With r²SCAN, we obtain for CoMo5Nb6 (Immm) a states at the Fermi level of 0.61 per eV per atom.
Calculations on PbFrF3 (Pm-3m) with r²SCAN yield a mean electronic relative permittivity of 2.944, a long-wavelength refractive index (mean over directions) of 1.716 and a birefringence (extraordinary less ordinary index) of 0.000.
With r²SCAN, we obtain for Ti4Bi8O21 (C2) an electrons per atom (filled shells, Bi 6s) of 1.7, a band centre from the valence band top (filled shells, Bi 6s) of -8.17 eV, an electrons per atom (filled shells, Bi 6p) of 1.3, a band centre from the valence band top (filled shells, Bi 6p) of -3.69 eV, an electrons per atom (filled shells, Ti 3d) of 2.0 and a band centre from the valence band top (filled shells, Ti 3d) of -3.13 eV.
Calculations on Bi2Pb2Se4S (P-3m1) with Boltzmann equation in r2SCAN+rVV10 yield a share of the lattice thermal conductivity that is tunnelling between modes at 300 K by the Boltzmann equation in r2SCAN of 19.00 %, a mean width of the phonons, as a share of their frequency, at 300 K by the Boltzmann equation in r2SCAN of 5.00 % and a mean lattice thermal conductivity at 300 K by the Boltzmann equation in r2SCAN of 1.29 W/(m K).